Computed values

Calculations on Ga4P2AsSb [P3m1] (+2% uniaxial strain along [1-100], other dimensions held) with SG4 (remark: without LO-TO splitting) yield a top zone-centre optical mode of 356 1/cm.
With DFT-r2SCAN, we obtain for Ti2Cd [I4/mmm] an imaginary part of the dielectric constant due to interband transitions at 3 eV of 15 and an imaginary part of the dielectric constant due to interband transitions at 5 eV of 6.8.
With PET-OMat-S+D3(BJ) (machine-learned potential), we obtain for monoclinic ordered In0.5Ga0.5S0.25Se0.75 [Pm, monoclinic] (biaxially strained by -3% in the (001) plane) an atomic volume of 24.9 Å^3/atom.
With DFT (LDA), we obtain for orthorhombic CoIn2 [Fddd, orthorhombic] a near-Fermi-level density of states (DOS, window half-width ≈ 0.4 eV) of 0.946 states/eV per atom.
With DFT-r2SCAN, we obtain for the (20-21) surface of AlHf3N2 [P63/mmc] a surface energy γ of 1.93 J m-2.
Calculations on a (110)-oriented surface of tetragonal TaPd2Cu [P4/mmm, tetragonal] (8.0 Å thin film) with DFT (LDA) (remark: doubtful: it includes the strain energy of another functional's geometry) yield a surface energy γ of 2.36 J m-2.
Calculations on GeO [Pca21] (at 300 K) with r2SCAN+rVV10 yield a median heat-carrier speed in the least thermally conductive direction of 1.4 km/s and a median phonon scattering time for heat-carrying modes in the direction of poorest heat conduction of 57 ps.
Calculations on orthorhombic CaSb2 [Cmcm, orthorhombic] with r2SCAN+rVV10 yield a density of states at the Fermi level of 0.22 per eV per atom.
With DFT-PBEsol, we obtain for tetragonal TiPd4 [I4/m, tetragonal] a lowest zone-center optical phonon frequency (negative if imaginary) of 125.3 1/cm, a ρ_ab (phonon-limited, 300 K) of 68.34 uOhm cm, a c-axis resistivity due to electron-phonon scattering at 300 K of 63.66 uOhm cm, an EPC constant λ of 0.440 and an electronic mean free path at T = 300 K of 2.813 nm.
With DFT-r2SCAN, we obtain for tetragonal Y5AuSe4 [I4/m, tetragonal] a lattice parameter a of 9.172 Å and a lattice parameter c of 5.829 Å.
Calculations on orthorhombic WRh [Pmma, orthorhombic] with DFT-r2SCAN yield a work of adhesion to the (001) face of MgO calculated with the r²SCAN meta-GGA of 0.47 J m-2, a γ_int with MgO(001) (r²SCAN) of 3.00 J m-2 and a wetting ratio on MgO(001) (r2SCAN) of 0.10.
Calculations on CuNiO2 [Pmmm] with DFT-r2SCAN yield a lattice parameter a of 2.799 Å, a b-axis lattice constant of 2.870 Å, a lattice parameter c of 15.18 Å, a theoretical density of 6.300 g/cc, a ⟨d_NN⟩ of 1.890 Å and a distance from nickel to the closest atom in its first coordination shell of 1.864 Å.